* tetragonal ZrSeN2S [#119]: DFT (PBE) unit cell volume 163.7 Å³, number of formula units Z 2
* Cs2Ni3Sb4 [Cmcm]: DFT (r2SCAN) unit cell volume 1094 Å³, number of formula units Z 4, volume per atom 30.39 Å³